Calculations on soluble anhydrite (calcium sulphate) (CaSO4) (space group No. 180) with r2SCAN yield a Cv (T = 50 K) of 18.0 J/(mol K), a Cv (T = 100 K) of 47.4 J/(mol K), a Cv (T = 200 K) of 79.2 J/(mol K), a Cv (T = 298 K) of 98.4 J/(mol K), a Cv (T = 600 K) of 128.4 J/(mol K) and a Cv (T = 1000 K) of 141.0 J/(mol K). Experimentally, it has a heat capacity of 99.6 J/(mol K) (soluble β, 298.15 K).
With r2SCAN+U, we obtain for monoclinic MnIn₂F₈ (space group No. 12) a Cv (T = 50 K) of 52 J/(mol K), a Cv (T = 100 K) of 121 J/(mol K), a Cv (T = 200 K) of 202 J/(mol K), a Cv (T = 298 K) of 235 J/(mol K), a Cv (T = 600 K) of 263 J/(mol K) and a Cv (T = 1000 K) of 271 J/(mol K).
Calculations on Rb2MnH5 (space group P4/mmm) with r2SCAN yield a Cv (T = 50 K) of 45.6 J/(mol K), a Cv (T = 100 K) of 66.4 J/(mol K), a Cv (T = 200 K) of 92.8 J/(mol K), a Cv (T = 298 K) of 117.6 J/(mol K), a Cv (T = 600 K) of 162.4 J/(mol K) and a Cv (T = 1000 K) of 183.2 J/(mol K).
Calculations on orthorhombic La₂HfO₅ (space group No. 62) with r2SCAN yield a Cv (T = 50 K) of 32.0 J/(mol K), a Cv (T = 100 K) of 80.0 J/(mol K), a Cv (T = 200 K) of 136.8 J/(mol K), a Cv (T = 298 K) of 163.2 J/(mol K), a Cv (T = 600 K) of 188.8 J/(mol K) and a Cv (T = 1000 K) of 195.2 J/(mol K).
With r2SCAN, we obtain for Zn3BeO4 (space group Pmn21) a Cv (T = 50 K) of 22.4 J/(mol K), a Cv (T = 100 K) of 56.8 J/(mol K), a Cv (T = 200 K) of 111.2 J/(mol K), a Cv (T = 298 K) of 145.6 J/(mol K), a Cv (T = 600 K) of 182.4 J/(mol K) and a Cv (T = 1000 K) of 192.8 J/(mol K).
With r2SCAN, we obtain for monoclinic Ni₂GeSi (space group No. 11) a Cv (T = 50 K) of 15.6 J/(mol K), a Cv (T = 100 K) of 48.4 J/(mol K), a Cv (T = 200 K) of 80.0 J/(mol K), a Cv (T = 298 K) of 89.6 J/(mol K), a Cv (T = 600 K) of 97.2 J/(mol K) and a Cv (T = 1000 K) of 98.8 J/(mol K).
Calculations on orthorhombic Sr₂Bi₂O₅ (space group No. 62) with r2SCAN yield a Cv (T = 50 K) of 55.8 J/(mol K), a Cv (T = 100 K) of 111.6 J/(mol K), a Cv (T = 200 K) of 167.4 J/(mol K), a Cv (T = 298 K) of 191.7 J/(mol K), a Cv (T = 600 K) of 215.1 J/(mol K) and a Cv (T = 1000 K) of 220.5 J/(mol K). Experiment gives Sr2Bi2O5 (phase not stated) a heat capacity of 201.9 J/(mol K) (298.15 K).
With r2SCAN+rVV10, we obtain for orthorhombic ZrGeTe₄ (space group No. 36) a Cv (T = 50 K) of 66.0 J/(mol K), a Cv (T = 100 K) of 112.8 J/(mol K), a Cv (T = 200 K) of 138.6 J/(mol K), a Cv (T = 298 K) of 144.6 J/(mol K), a Cv (T = 600 K) of 148.2 J/(mol K) and a Cv (T = 1000 K) of 149.4 J/(mol K).